| Compound | Symmetry | System | Method | Remark | Result |
|---|---|---|---|---|---|
| ordered Hg<sub>0.5</sub>Zn<sub>0.5</sub>S | P-4m2 | point defect S<sub>Zn</sub> | r2SCAN with HSE06 band edges | - | zero phonon line (electron capture at charge +1) 0.90 eV; relaxation energy (electron capture at charge +1) 0.40 eV; mean phonon energy (electron capture at charge +1) 22 meV; classical barrier to nonradiative capture (electron capture at charge +1) 0.15 eV; emission peak if radiative (electron capture at charge +1) 0.50 eV; emission width at 300 K (electron capture at charge +1) 0.35 eV |
| SmOBr | P4/nmm | at 600 K | r2SCAN+rVV10 | - | median free path (heat carriers) 8.7 nm; median speed (heat carriers) 2.6 km/s; median lifetime (heat carriers) 3.3 ps |
| InCu<sub>4</sub>Ca | F-43m | (100) surface | r2SCAN meta-GGA | - | surface energy 1.2 J/m2 |
| SnMgY<sub>2</sub>N | P4/mmm | - | r2SCAN meta-GGA | - | reflectance (450 nm) 43 %; reflectance (550 nm) 42 %; reflectance (633 nm) 37 %; reflectance (650 nm) 36 % |
| Mg<sub>2</sub>SiO<sub>4</sub> | P-3m1 | (10-10) surface, outermost layer SiO, subsurface 2 O, from the bulk band edges | HSE06 hybrid DFT | - | surface ionization energy 9.1 eV |
| MoNbSi<sub>4</sub> | P4/mmm | - | SevenNet-0 (machine-learned potential) | - | elastic constant C44 48.30 GPa; Poisson's ratio (Hill average) 0.358; longitudinal speed of sound in a polycrystal 6.702 km/s; transverse speed of sound in a polycrystal 3.149 km/s; elastic Debye temperature 434.6 K |
| ordered Al<sub>0.8</sub>Ga<sub>0.2</sub>Sb<sub>0.8</sub>As<sub>0.2</sub> | Imm2 | - | DFT (PBEsol) | - | lowest optical phonon at the zone centre (negative if imaginary) 47.56 cm⁻¹ |
| Bi<sub>3</sub>Se<sub>4</sub> | R-3m | - | r2SCAN+rVV10 | - | resistivity times mean free path along worst axis 55.8 ×10⁻¹⁶ Ω m² |
| C<sub>10</sub>H<sub>6</sub>Cl<sub>6</sub>N<sub>2</sub>Zn | P-4b2 | - | r2SCAN+rVV10 | - | shear modulus 7.7 GPa; Young's modulus 20.2 GPa; Poisson ratio 0.31; density 2.14 g/cm³; hydrostatic bulk modulus 17.2 GPa; universal anisotropy index 1.5 |
| theta-Al<sub>2</sub>O<sub>3</sub> | - | point defect Si<sub>Al</sub> | HSE06 hybrid DFT | - | transition level above valence band (+1/-1) 6.18 eV; transition level below conduction band (+1/-1) 0.38 eV |
| Nb<sub>2</sub>ZnBa<sub>3</sub>O<sub>9</sub> | P-3m1 | point defect Va<sub>O</sub>, 6i Wyckoff site with reduced coordinates (0.17, 0.83, 0.68) | r2SCAN with HSE06 band edges | further charges may be stable | zero phonon line (hole capture at charge +1) 3.63 eV |
| rutile NiF2 | P42/mnm | - | r2SCAN+U | - | electrons per atom (filled shells, Ni 3d) 8.1; band centre from the valence band top (filled shells, Ni 3d) -1.72 eV; electrons per atom (filled shells, F 2p) 5.7; band centre from the valence band top (filled shells, F 2p) -3.36 eV |
| BiPaSi2O8 | I-4m2 | - | r2SCAN meta-GGA | - | hole mass (in the ab plane) 0.53 m_e; hole mass (along c) 5.1 m_e |
| Zr<sub>2</sub>Se | P4/nmm | - | r2SCAN meta-GGA | metallic, and in good metals electrons carry most of the heat | electronic thermal conductivity by Wiedemann Franz at 300 K 9.5 W/(m K); bulk over shear modulus 1.96; longitudinal sound speed 4.77 km/s; transverse sound speed 2.63 km/s; mean sound speed 2.93 km/s; Debye temperature 313 K; minimum lattice thermal conductivity 0.72 W/(m K) |
| Rb2Ga2Sb2O7 | P-3m1 | - | r2SCAN meta-GGA | - | energy above hull 0.0 meV/atom; cohesive energy 4.32 eV/atom; density 4.46 g/cm³; formation energy with spin-orbit coupling -1.846 eV/atom |
| AlAs0.5625Sb0.4375/In0.5Ga0.5As on InP(110) | - | - | HSE06+SOC | - | electron barrier from the first layer into the second -0.825 eV; hole barrier from the first layer into the second -0.096 eV; calculated first layer's gap 1.565 eV; calculated second layer's gap 0.644 eV |
| Ca2LaIr | Pnma | - | r2SCAN meta-GGA | - | interband ε2 (3 eV) 9.4; interband ε2 (5 eV) 5.0 |
| SnNaKF<sub>6</sub> | Pna2<sub>1</sub> | - | r2SCAN meta-GGA | signs depend on the cell's orientation | ions' part of the Pockels coefficient (r51) -0.29 pm/V; ions' part of the Pockels coefficient (r13) 0.27 pm/V; ions' part of the Pockels coefficient (r23) 0.21 pm/V; ions' part of the Pockels coefficient (r42) 0.21 pm/V; ions' part of the Pockels coefficient (r33) 0.23 pm/V |
| AlRbPH | P6<sub>3</sub>mc | - | r2SCAN meta-GGA | without LO-TO splitting | highest zone-center phonon 1709 cm-1 |
| Ti<sub>2</sub>Y<sub>2</sub>Ge<sub>2</sub>C | I4/mmm | - | r2SCAN meta-GGA | - | magnetisation 0.17 T; spin polarisation at Fermi level 61 % |
| Mo<sub>6</sub>Sc<sub>2</sub>BiLiO<sub>24</sub> | P2<sub>1</sub> | - | r2SCAN meta-GGA | - | shear modulus 18 GPa; Young's modulus 40 GPa |
| Zn<sub>4</sub>Mg<sub>3</sub>Sc | I4/mmm | - | r2SCAN meta-GGA | - | calculated band gap 0.0 eV |
| ordered CsSrSb<sub>0.5</sub>P<sub>0.5</sub> | P4mm | - | r2SCAN+rVV10 | - | energy above hull 20 meV/atom; cohesive energy 2.92 eV/atom; density 3.86 g/cm³; formation energy with spin-orbit coupling -0.954 eV/atom |
| Hf<sub>3</sub>N<sub>2</sub> | R3m | - | r2SCAN meta-GGA | metallic, and in good metals electrons carry most of the heat | electronic thermal conductivity by Wiedemann Franz at 300 K 9.1 W/(m K); bulk over shear modulus 2.07; longitudinal sound speed 5.09 km/s; transverse sound speed 2.76 km/s; mean sound speed 3.08 km/s; Debye temperature 381 K; minimum lattice thermal conductivity 1.0 W/(m K) |
| ordered GaSb<sub>0.75</sub>As<sub>0.25</sub> | I-42m | calculated at 300 K | r2SCAN+rVV10 | - | median free path (heat carriers) 260 nm; median speed (heat carriers) 2.3 km/s; median lifetime (heat carriers) 100 ps |
| AuSi | C2/m | - | r2SCAN meta-GGA | - | states at the Fermi level per eV per atom of its element (Au 5d) 0.018; states at the Fermi level per eV per atom of its element (Si 3p) 0.085 |
| WTeSe<sub>3</sub>I | P-1 | - | r2SCAN+rVV10 | - | field gradient Vzz (W) 7.63 ×10²¹ V/m²; field gradient's asymmetry (W) 0.84; field gradient Vzz (Te) 54.8 ×10²¹ V/m²; field gradient's asymmetry (Te) 0.22; field gradient Vzz (I) -30.6 ×10²¹ V/m²; field gradient's asymmetry (I) 0.41 |
| In<sub>5</sub>I<sub>5</sub>Cl | C2/m | - | r2SCAN+rVV10 | - | formation energy -0.5 eV/atom |
| Sr<sub>4</sub>LiB<sub>3</sub>N<sub>6</sub> | Im-3m | - | r2SCAN+U, at the ground state's structure | - | estimated depth of Ce³⁺'s 5d level below the conduction band 0.06 eV |
| CdLa<sub>2</sub>Ba | P4mm | - | DFT (PBEsol) | - | density of states within about 0.2 eV of the Fermi level 1.234 states/eV per atom; shear modulus (Hill average) 14.43 GPa; Young's modulus (Hill average) 36.06 GPa; elastic constant C11 41.57 GPa; elastic constant C12 9.49 GPa; elastic constant C13 19.77 GPa |
| NiFe<sub>2</sub>P<sub>3</sub>O<sub>12</sub> | R-3c | calculated at 600 K | r2SCAN+U | - | frequency below which heat is carried (50%) 56 cm-1; frequency below which heat is carried (90%) 185 cm-1 |
| HgBeTe₂ (mercury beryllium telluride) | #33 | - | r2SCAN+rVV10 | without LO-TO splitting | highest zone-center phonon 459 cm-1 |